Task: estimate the r2SCAN+D3(BJ) result for monoclinic Na<sub>2</sub>YBiO<sub>4</sub> [P2/m, No. 10].
Answer: static dielectric constant 62.7